Simulation summary

Nb3Fe3Si2 (R-3m) | r2SCAN | cell volume V (hexagonal axes) 1007 Å³ | number of formula units Z 9 | volume per atom 13.98 Å³
bcc magnesium | LDA | cell volume V (2 atoms) 43.33 Å³